DFT results

Within r2SCAN meta-GGA, H1 Na1 O8 P2 Zn2 [P-1, #2] is found to have a Fröhlich coupling constant α for electrons of 2.79, a polaronic binding energy of a conduction electron of 163 meV, a polaronic electron mass of 0.91 m₀, a Fröhlich electron-phonon coupling parameter for holes of 10.5 and a mean LO phonon frequency ω_LO of 56 meV.